formula; symmetry; system; theory; ΔE_COOH* (RPBE) [eV]
CuPdO2; Pmmm; (401) surface; RPBE; -1.12